We ran r2SCAN+rVV10 on CaMg<sub>2</sub>Br<sub>6</sub> [P-31m] and found that its conventional cell volume is 256.5 Å³, its number of formula units Z is 1 and its volume per atom is 28.50 Å³.
We ran r2SCAN meta-GGA on Ru<sub>2</sub>Al<sub>3</sub> [I4/mmm] and found that its cell volume is 135.2 Å³ and its number of formula units Z is 2.
When Hf2AgGa [Fm-3m] is calculated with AM05, the volume of the conventional unit cell (16 atoms) is 292.5 Å³ and the volume per atom is 18.28 Å³.
When ordered NaAgSe<sub>0.5</sub>Te<sub>0.5</sub> [P4mm] is calculated with r2SCAN+D3(BJ), the unit cell volume is 137.7 Å³, the number of atoms in the cell is 6 and the volume per atom is 22.94 Å³.
When Y<sub>2</sub>ScCuAg<sub>2</sub>O<sub>6</sub> [C2] is calculated with r2SCAN meta-GGA, the cell volume V is 364.2 Å³ and the number of atoms in the cell is 24.
We ran r2SCAN meta-GGA on RbV<sub>2</sub>O<sub>4</sub>(IO<sub>3</sub>)<sub>3</sub> [Ima2] and found that its cell volume (Z = 4) is 1162 Å³ and its volume per atom is 15.29 Å³.
When ScNbPd<sub>6</sub> [P4/mmm] is calculated with SevenNet-0 (machine-learned potential), the volume of the conventional unit cell (Z = 1) is 126.9 Å³.
When orthorhombic cobalt ditelluride [Pnnm] is calculated with GGA-PBE, the conventional cell volume (Z = 2) is 132.1 Å³.
We ran HSE06 hybrid DFT on tantalum phosphide [Pnma] and found that its conventional cell volume is 127.5 Å³, its number of formula units Z is 4 and its volume per atom is 15.94 Å³.
We ran PET-OMat-S (machine-learned potential) on Ca<sub>4</sub>PdAu<sub>2</sub>Ag [R-3m] and found that its cell volume (hexagonal axes) is 579.4 Å³ and its number of atoms in the cell is 24.
When Al<sub>3</sub>NbO<sub>6</sub> [P-1] is calculated with r2SCAN meta-GGA, the cell volume V is 187.2 Å³ and the number of atoms in the cell is 20.
When Nb<sub>2</sub>MoO<sub>6</sub>(SeO<sub>4</sub>)<sub>2</sub> [C2] is calculated with HSE06+D3, the volume of the unit cell (Z = 2) is 543.4 Å³.
We ran MACE-MPA-0 (machine-learned potential) on YSc<sub>2</sub> [R-3m] and found that its unit cell volume (hexagonal axes) is 244.9 Å³ and its number of formula units Z is 3.
We ran r2SCAN+U on Cs<sub>2</sub>LiFe(AsO<sub>4</sub>)<sub>2</sub> [Pc] and found that its unit cell volume is 505.4 Å³, its number of atoms in the cell is 28 and its volume per atom is 18.05 Å³.
We ran r2SCAN meta-GGA on thallium [P6<sub>3</sub>/mmc] and found that its conventional cell volume (2 atoms) is 59.65 Å³.
We ran rev-vdW-DF2 on LaYInZn [F-43m] and found that its unit cell volume (Z = 4) is 430.8 Å³ and its volume per atom is 26.93 Å³.
We ran GGA-PBEsol on ScPb2PTe6 [Fm-3m] and found that its cell volume V (Z = 4) is 1231 Å³.
When Nb<sub>3</sub>W<sub>4</sub>Mo [Cmm2] is calculated with vdW-DF, the cell volume (16 atoms) is 276.0 Å³.
When ZrTiN<sub>2</sub> [P-6m2] is calculated with MACE-MPA-0 (machine-learned potential), the volume of the conventional unit cell is 43.33 Å³ and the number of formula units Z is 1.
We ran r2SCAN meta-GGA on LaNi<sub>2</sub>Au [Pmma] and found that its conventional cell volume is 142.6 Å³ and its number of atoms in the cell is 8.
We ran r2SCAN+rVV10 on ThIrCl [P4/nmm] and found that its unit-cell volume is 138.2 Å³ and its number of formula units Z is 2.
We ran PBE+U on cubic strontium hafnate [Pm-3m] and found that its unit cell volume is 71.79 Å³ and its number of atoms in the cell is 5.
We ran HSE06 hybrid DFT on Fe4Ir2GaSn [P-4m2] and found that its cell volume V (Z = 1) is 113.8 Å³.
We ran GGA-PBE on BaPbO3 [P63/mmc] and found that its unit-cell volume (Z = 2) is 184.6 Å³ and its volume per atom is 18.46 Å³.
We ran r2SCAN meta-GGA on NiAsP [P2<sub>1</sub>3] and found that its unit cell volume is 175.2 Å³ and its number of atoms in the cell is 12.
We ran r2SCAN+rVV10 on InBi<sub>5</sub> [Cmmm] and found that its conventional cell volume is 370.0 Å³ and its number of atoms in the cell is 12.
We ran GGA-PBE on 3C-gallium phosphide and found that its unit cell volume is 167.1 Å³ and its number of atoms in the cell is 8.
When FePt<sub>2</sub> [P6<sub>3</sub>/mmc] is calculated with MEAM (force field), the cell volume (6 atoms) is 83.75 Å³.
We ran r2SCAN meta-GGA on Ca<sub>2</sub>MgCo<sub>2</sub> [C2/m] (remark: doubtful: it relaxed to a cell whose proportions differ from the given one's by over 8%) and found that its unit-cell volume is 217.8 Å³ and its number of formula units Z is 2.
When C<sub>16</sub>H<sub>4</sub>Br<sub>4</sub>N<sub>4</sub> [P-1] is calculated with PET-MAD-S 1.6+D3(BJ) (machine-learned potential), the unit-cell volume (28 atoms) is 381.9 Å³.
We ran HSE06 hybrid DFT on RhCu<sub>3</sub>Al<sub>3</sub> [R3m] and found that its unit cell volume (hexagonal axes, 21 atoms) is 285.9 Å³.
When V3Si5C8 [P3m1] is calculated with MACE-MPA-0 (machine-learned potential), the volume of the conventional unit cell (16 atoms) is 175.7 Å³ and the volume per atom is 10.98 Å³.